formula & symmetry & theory & remark & intrinsic electron or hole concentration at 300 K [cm⁻³] & intrinsic electron or hole concentration at 600 K [cm⁻³] & intrinsic electron or hole concentration at 900 K [cm⁻³] \\
\hline
Mg2Rh5GaB2 & P4/mbm & r2SCAN + SOC & The undoped crystal's own electrons and holes change the coefficient by 10 μV/K or more up to 10²¹ per cm³ at 300 K, up to 10²¹ at 600 K and up to 10²¹ at 900 K, and the second set's often at heavier doping and lower temperature too. Those values hang on the overlap, and on giving electrons and holes the same relaxation time. r2SCAN can close a real gap & 6.4e+21 & 6.5e+21 & 6.5e+21 \\